C1 Cl2 F3 I1 [Cmce] / rVV10 / cell volume V 1162 Å³ / number of formula units Z 8 / volume per atom 20.75 Å³
V3GaH2 [Ama2] / DFT-r2SCAN / cell volume V 235.7 Å³ / number of formula units Z 4 / volume per atom 9.820 Å³
Ag [R-3m] / DFT-PBEsol / cell volume V (hexagonal axes, 9 atoms) 150.0 Å³
SnGe3Si8 [P3m1] / GFN1-xTB (tight binding) / cell volume V (12 atoms) 279.6 Å³
Hf1 Mg3 Ni3 Zr2 [Amm2] / DFT-HSE06 / cell volume V (18 atoms) 307.8 Å³
Au1 Ni2 W1 [I-4m2] / DFT (LDA) / cell volume V (Z = 2) 103.1 Å³
KCaF3 fluoroperovskite [Pm-3m] / PBE+D3 (remark: doubtful) / cell volume V 82.36 Å³ / number of formula units Z 1
Al1 B2 P3 [P3m1] / HISS / cell volume V 85.12 Å³ / number of atoms in the cell 6 / volume per atom 14.19 Å³
Na2 O2 [P-62m] / vdW-DF2 / cell volume V 154.2 Å³ / number of formula units Z 3 / volume per atom 12.85 Å³
Gd1 Ru4 Si3 W1 [P4/nmm] / DFT-r2SCAN / cell volume V (Z = 2) 277.7 Å³
SnZr3Ge4 [P-43m] / PBE+rVV10L / cell volume V (8 atoms) 235.4 Å³
Au1 Mg1 O3 Y1 [C2/m] / DFT-r2SCAN / cell volume V 400.1 Å³ / number of formula units Z 4
Hf2CN [C2/m] / PET-OMat-S (machine-learned potential) / cell volume V 290.9 Å³ / number of formula units Z 6
B1 Hf6 P2 [P-62m] / DFT-r2SCAN / cell volume V 154.1 Å³ / number of atoms in the cell 9
Fe2 Ni3 Pd2 Pt3 [P1] / PET-OMat-S (machine-learned potential) / cell volume V (10 atoms) 135.4 Å³
Hf2CSe MAX phase / DFT (LDA) / cell volume V 121.0 Å³ / number of formula units Z 2
Ag1 Se2 Y1 [C2] / vdW-DF-cx / cell volume V (Z = 2) 192.7 Å³
Ca6 O8 Th1 [Fm-3m] / DFT-r2SCAN / cell volume V 928.8 Å³ / number of formula units Z 4 / volume per atom 15.48 Å³
Ag1 Bi1 Br6 Cs2 [P4/mmm] / DFT-PBEsol / cell volume V (Z = 1) 360.2 Å³
RaBa2TiS5 [I4/mcm] / r2SCAN+rVV10 / cell volume V 1003 Å³ / number of atoms in the cell 36
BaIn2Ga [Amm2] / PET-OMAD-S (machine-learned potential) / cell volume V 437.6 Å³ / number of atoms in the cell 16
PtSi [P213] / rev-vdW-DF2 / cell volume V (Z = 4) 121.7 Å³
Y2FeS5 [I4/mmm] / r2SCAN+rVV10 / cell volume V (16 atoms) 304.3 Å³ / volume per atom 19.02 Å³
Ge2 Mg1 Pd1 Sr1 [I-4m2] / BLYP / cell volume V (Z = 2) 225.7 Å³